Simulation summary

Formula  Symmetry  Theory  Remark  Result
BaCu<sub>4</sub>As<sub>2</sub>  R-3m  r²SCAN  elastically unstable  stiffness matrix element C<sub>11</sub> 149 GPa; stiffness matrix element C<sub>12</sub> 65.8 GPa; stiffness matrix element C<sub>13</sub> 43.6 GPa; stiffness matrix element C<sub>33</sub> 144 GPa; stiffness matrix element C<sub>44</sub> 6.8 GPa; stiffness matrix element C<sub>14</sub> 25.8 GPa
Co<sub>2</sub>Fe<sub>3</sub>Sb(PO<sub>4</sub>)<sub>6</sub>  P1  r²SCAN+U  -  stiffness matrix element C<sub>24</sub> -6.7 GPa; stiffness matrix element C<sub>25</sub> -1.3 GPa; stiffness matrix element C<sub>26</sub> -16.3 GPa; stiffness matrix element C<sub>34</sub> -7.1 GPa; stiffness matrix element C<sub>35</sub> -12.8 GPa; stiffness matrix element C<sub>36</sub> -6.8 GPa
SnSeS  C2/m  r²SCAN+rVV10  -  stiffness matrix element C<sub>44</sub> 45.5 GPa; stiffness matrix element C<sub>55</sub> 11.5 GPa; stiffness matrix element C<sub>66</sub> 8.4 GPa; stiffness matrix element C<sub>15</sub> 0.2 GPa; stiffness matrix element C<sub>25</sub> -0.6 GPa; stiffness matrix element C<sub>35</sub> -20.0 GPa
LaCo<sub>6</sub>Zn<sub>6</sub>  Immm  r²SCAN  -  stiffness matrix element C<sub>11</sub> 223 GPa; stiffness matrix element C<sub>12</sub> 55.3 GPa; stiffness matrix element C<sub>13</sub> 85.4 GPa; stiffness matrix element C<sub>22</sub> 229 GPa; stiffness matrix element C<sub>23</sub> 35.9 GPa; stiffness matrix element C<sub>33</sub> 251 GPa
RbAcPdO<sub>3</sub>  C2/m  r²SCAN  -  stiffness matrix element C<sub>46</sub> 0.4 GPa
Ti<sub>8</sub>C<sub>2</sub>N  C2/m  r²SCAN  -  stiffness matrix element C<sub>11</sub> 310 GPa; stiffness matrix element C<sub>12</sub> 80.9 GPa; stiffness matrix element C<sub>13</sub> 93.8 GPa; stiffness matrix element C<sub>22</sub> 339 GPa; stiffness matrix element C<sub>23</sub> 87.6 GPa; stiffness matrix element C<sub>33</sub> 283 GPa
Ba<sub>8</sub>Bi<sub>10</sub>O<sub>27</sub>  R-3  r²SCAN  -  stiffness matrix element C<sub>11</sub> 153 GPa; stiffness matrix element C<sub>12</sub> 70.3 GPa; stiffness matrix element C<sub>13</sub> 74.8 GPa; stiffness matrix element C<sub>33</sub> 175 GPa; stiffness matrix element C<sub>44</sub> 52.1 GPa
Ca<sub>2</sub>Ir<sub>5</sub>Ga<sub>4</sub>  Fmmm  r²SCAN  -  stiffness matrix element C<sub>44</sub> 47.5 GPa; stiffness matrix element C<sub>55</sub> 60.6 GPa; stiffness matrix element C<sub>66</sub> 46.0 GPa
Sm<sub>2</sub>ThS<sub>5</sub>  Pnma  r²SCAN  -  stiffness matrix element C<sub>44</sub> 42.9 GPa; stiffness matrix element C<sub>55</sub> 43.7 GPa; stiffness matrix element C<sub>66</sub> 39.8 GPa
Pd<sub>3</sub>CuAl<sub>2</sub>  P4/mmm  r²SCAN  -  stiffness matrix element C<sub>11</sub> 184 GPa; stiffness matrix element C<sub>12</sub> 169 GPa; stiffness matrix element C<sub>13</sub> 164 GPa; stiffness matrix element C<sub>33</sub> 180 GPa; stiffness matrix element C<sub>44</sub> 91.7 GPa; stiffness matrix element C<sub>66</sub> 95.3 GPa
La<sub>6</sub>P<sub>3</sub>SeS<sub>2</sub>  C2/m  r²SCAN+rVV10  -  stiffness matrix element C<sub>46</sub> -11.0 GPa
SmIr4B4  P42/n  r²SCAN  -  stiffness matrix element C<sub>16</sub> 33.0 GPa
Sr<sub>3</sub>Co<sub>2</sub>IrO<sub>9</sub>  C2  r²SCAN+U  -  stiffness matrix element C<sub>11</sub> 250 GPa; stiffness matrix element C<sub>12</sub> 105 GPa; stiffness matrix element C<sub>13</sub> 87.5 GPa; stiffness matrix element C<sub>22</sub> 257 GPa; stiffness matrix element C<sub>23</sub> 105 GPa; stiffness matrix element C<sub>33</sub> 261 GPa
LaY<sub>3</sub>Ru  Cm  r²SCAN  -  stiffness matrix element C<sub>46</sub> 0.4 GPa
YAgTeSe  Cmm2  r²SCAN+rVV10  -  stiffness matrix element C<sub>11</sub> 107 GPa; stiffness matrix element C<sub>12</sub> 21.2 GPa; stiffness matrix element C<sub>13</sub> 35.5 GPa; stiffness matrix element C<sub>22</sub> 96.1 GPa; stiffness matrix element C<sub>23</sub> 46.6 GPa; stiffness matrix element C<sub>33</sub> 73.8 GPa
Sc<sub>2</sub>Mg<sub>7</sub>  P-31m  r²SCAN  -  stiffness matrix element C<sub>11</sub> 85.7 GPa; stiffness matrix element C<sub>12</sub> 24.9 GPa; stiffness matrix element C<sub>13</sub> 14.3 GPa; stiffness matrix element C<sub>33</sub> 102 GPa; stiffness matrix element C<sub>44</sub> 27.1 GPa; stiffness matrix element C<sub>15</sub> 18.7 GPa